formula, space group, system, method, remark, result, observed
Ca2BiVO6, #36, Bi-on-Ca antisite defect (Bi_Ca), r2SCAN with HSE06 band edges, -, transition level above valence band (+1/0) 3.05 eV; transition level below conduction band (+1/0) 1.15 eV; transition level above valence band (0/-1) 3.80 eV; transition level below conduction band (0/-1) 0.40 eV, -
La3WO6(BO3), #173, -, HSE06, -, electronic permittivity 3.94; refractive index 1.99; birefringence 0.023; reflectance below the gap 0.109; electronic polarisability 22.5 Å³ per formula unit, -
monolayer WSSe (Se side down) on TiS2, -, -, r2SCAN+rVV10, -, unrelaxed work of separation 0.297 J/m²; spacing 3.38 Å; work function of the contact 5.94 eV; change of vacuum level on adding the sheet 0.0202 eV, -
Y3Pd4Zn7, #12, -, r2SCAN, -, interband ε2 (0.5 eV) 105; interband ε2 (0.75 eV) 64; interband ε2 (1 eV) 45; interband ε2 (1.25 eV) 32; interband ε2 (1.5 eV) 24; interband ε2 (2 eV) 15, -
Li9Co7O16, #2, -, r2SCAN+U, -, Curie Weiss temperature -9.7 K, -
Ge2TeS2, #9, -, r2SCAN+rVV10, -, elastic constant (C46) -0.8 GPa, -
HoCl2F, #15, -, r2SCAN+rVV10, -, density 5.33 g/cm³; energy above competing phases -5 meV/atom, -
pyrochlore Sn2Ta2O7, -, -, HSEsol, -, formation energy -2.27 eV per atom, -
Ba2C, #123, -, r2SCAN, -, resistivity times mean free path along worst axis 69.5 ×10⁻¹⁶ Ω m²; spin polarisation of current -4 %, -
beta-InSe, #194, free carriers (electrons), HSE06 + spin-orbit coupling, -, Seebeck coefficient at 300 K (doping 1e+18 per cm³) -234 μV/K; Seebeck coefficient at 300 K (doping 1e+19 per cm³) -82 μV/K, -
wurtzite AlN, P63mc, on the r2SCAN structure, QSGW, -, calculated least direct gap 7.22 eV, "band gap 6.2 eV (2H, direct)"
Ba2MnRuO6, #12, -, r2SCAN+U, -, nearest neighbours (Mn–O) 1.90 Å; nearest neighbours (Ru–O) 1.90 Å; nearest neighbours (Ba–O) 2.75 Å, -
HfTiIr6, Fm-3m, -, PET-MAD-S 1.6 (machine-learned potential), -, transverse speed of sound in a polycrystal 3.004 km/s; elastic Debye temperature 402.7 K, -
Ni3Pd2Cu3, R-3m, -, r2SCAN, -, largest atomic moment 0.74 μB; magnetisation 0.28 T; size of the spin polarisation at Fermi level 60 %; lead of parallel spins over the best other order 13 meV per magnetic atom, -
Li4(OH)3Br, P21/m, electrons, r2SCAN + spin-orbit coupling, -, Seebeck coefficient at 300 K (doping 1e+18 per cm³) -416 μV/K; Seebeck coefficient at 300 K (doping 1e+19 per cm³) -225 μV/K; Seebeck coefficient at 300 K (doping 1e+20 per cm³) -75 μV/K, -
RhSbAs, #14, "O replacing As (OAs), growth conditions giving the lowest defect formation energy", r2SCAN with HSE06 band edges, further charges may be stable, formation energy with Fermi level at valence band top (charge +1) 1.56 eV; formation energy with Fermi level at valence band top (charge 0) 1.98 eV; formation energy with Fermi level at valence band top (charge -1) 2.36 eV, -